PBEsol, quasi-harmonic to first order, at constant pressure, with the electrons' part, if any run on Hg3Tl (space group Pm-3m, #221) finished: PBEsol specific heat at constant pressure at room temperature = 111.6 J/(mol K)
PBEsol, quasi-harmonic to first order, at constant pressure run on SrNdBi6 (space group Fm-3m) finished: PBEsol specific heat at constant pressure at room temperature = 210.4 J/(mol K)
PBEsol, quasi-harmonic to first order, at constant pressure run on SrSO4 (space group P6222) finished: PBEsol specific heat at constant pressure at room temperature = 102.6 J/(mol K) [measured: SrSO4 (Pnma): heat capacity 26.2 cal/(mol K) (293 to 369 K)]
PBEsol, quasi-harmonic to first order, at constant pressure, with the electrons' part, if any run on Mg2Rh4PdB2As (space group P4/mbm, #127) finished: PBEsol specific heat at constant pressure at room temperature = 229 J/(mol K)
PBEsol, quasi-harmonic to first order, at constant pressure, with the electrons' part, if any run on Zr7B10N2 (space group R-3m, #166) finished: PBEsol specific heat at constant pressure at room temperature = 317 J/(mol K)
PBEsol, quasi-harmonic to first order, at constant pressure, with the electrons' part, if any run on Rh3Pb7 (space group Im-3m, #229) finished: PBEsol specific heat at constant pressure at room temperature = 257 J/(mol K)
PBEsol, quasi-harmonic to first order, at constant pressure, with the electrons' part, if any run on Na3TbTl4 (space group I-4m2, #119) finished: PBEsol specific heat at constant pressure at room temperature = 204.0 J/(mol K)
PBEsol, quasi-harmonic to first order, at constant pressure, with the electrons' part, if any run on LuCuAs2 (space group P4/nmm, #129) finished: PBEsol specific heat at constant pressure at room temperature = 98.8 J/(mol K)
PBEsol, quasi-harmonic to first order, at constant pressure, with the electrons' part, if any run on Nb5Sb2Te2 (space group C2/m) finished: PBEsol specific heat at constant pressure at room temperature = 217.8 J/(mol K)
PBEsol, quasi-harmonic to first order, at constant pressure, with the electrons' part, if any run on Sr3Mg3CuHg2 (space group P-62m, #189) finished: PBEsol specific heat at constant pressure at room temperature = 230.4 J/(mol K)
PBEsol, quasi-harmonic to first order, at constant pressure, with the electrons' part, if any run on Sc2MgIn (space group Fm-3m, #225) finished: PBEsol specific heat at constant pressure at room temperature = 98.0 J/(mol K)
PBEsol, quasi-harmonic to first order, at constant pressure, with the electrons' part, if any run on Tb2W2C3 (space group C2/m) finished: PBEsol specific heat at constant pressure at room temperature = 139.3 J/(mol K)
PBEsol, quasi-harmonic to first order, at constant pressure, with the electrons' part, if any run on half-Heusler LiGaSn (space group F-43m, #216) finished: PBEsol specific heat at constant pressure at room temperature = 71.7 J/(mol K)
PBEsol, quasi-harmonic to first order, at constant pressure, with the electrons' part, if any run on NaScO2 (space group Fd-3m, #227) finished: PBEsol specific heat at constant pressure at room temperature = 82.4 J/(mol K)
PBEsol, quasi-harmonic to first order, at constant pressure run on SrSnSiO5 (space group C2/c, #15) finished: PBEsol specific heat at constant pressure at room temperature = 145.6 J/(mol K)
PBEsol, quasi-harmonic to first order, at constant pressure, with the electrons' part, if any run on BaCu6P2 (space group P4/mmm, #123) finished: PBEsol specific heat at constant pressure at room temperature = 216.9 J/(mol K)
PBEsol, quasi-harmonic to first order, at constant pressure run on BaIn2O4 (space group P2_1/m, #11) finished: PBEsol specific heat at constant pressure at room temperature = 149.1 J/(mol K)
PBEsol, quasi-harmonic to first order, at constant pressure run on TiTc2Al (space group Fm-3m, #225) finished: PBEsol specific heat at constant pressure at room temperature = 96.0 J/(mol K)
PBEsol, quasi-harmonic to first order, at constant pressure, with the electrons' part, if any run on SrCaTl14 (space group P-6m2, #187) finished: PBEsol specific heat at constant pressure at room temperature = 424 J/(mol K)
PBEsol, quasi-harmonic to first order, at constant pressure, with the electrons' part, if any run on CuPS3 (space group C222_1, #20) finished: PBEsol specific heat at constant pressure at room temperature = 108.5 J/(mol K)
PBEsol, quasi-harmonic to first order, at constant pressure, with the electrons' part, if any run on YbAg5 (space group F-43m, #216) finished: PBEsol specific heat at constant pressure at room temperature = 155.4 J/(mol K)
PBEsol, quasi-harmonic to first order, at constant pressure run on β-thorium disilicide (ThSi2) finished: PBEsol specific heat at constant pressure at room temperature = 69.9 J/(mol K)
PBEsol, quasi-harmonic to first order, at constant pressure, with the electrons' part, if any run on Ce3TiBi5 (space group P63/mcm) finished: PBEsol specific heat at constant pressure at room temperature = 238.5 J/(mol K)
PBEsol, quasi-harmonic to first order, at constant pressure run on LaAcC4 (space group C2/m, #12) finished: PBEsol specific heat at constant pressure at room temperature = 121.2 J/(mol K)
PBEsol, quasi-harmonic to first order, at constant pressure run on ZnSn(BO3)2 (space group R-3, #148) finished: PBEsol specific heat at constant pressure at room temperature = 161 J/(mol K)
PBEsol, quasi-harmonic to first order, at constant pressure, with the electrons' part, if any run on BaB2C4 (space group Ama2) finished: PBEsol specific heat at constant pressure at room temperature = 84.7 J/(mol K)
PBEsol, quasi-harmonic to first order, at constant pressure run on LiNbB4 (space group P6/mmm) finished: PBEsol specific heat at constant pressure at room temperature = 95.4 J/(mol K)
PBEsol, quasi-harmonic to first order, at constant pressure, with the electrons' part, if any run on La2ThBe3Si3 (space group P6_3/mcm, #193) finished: PBEsol specific heat at constant pressure at room temperature = 196.2 J/(mol K)
PBEsol, quasi-harmonic to first order, at constant pressure run on KTh2Se6 (space group Immm) finished: PBEsol specific heat at constant pressure at room temperature = 222.3 J/(mol K)
PBEsol, quasi-harmonic to first order, at constant pressure, with the electrons' part, if any run on Al8C3N4 (space group R-3m) finished: PBEsol specific heat at constant pressure at room temperature = 255 J/(mol K)
PBEsol, quasi-harmonic to first order, at constant pressure, with the electrons' part, if any run on TbPd2P2 (space group I4/mmm, #139) finished: PBEsol specific heat at constant pressure at room temperature = 120.0 J/(mol K)
PBEsol, quasi-harmonic to first order, at constant pressure, with the electrons' part, if any run on Tb3InN (space group Pm-3m, #221) finished: PBEsol specific heat at constant pressure at room temperature = 118.5 J/(mol K)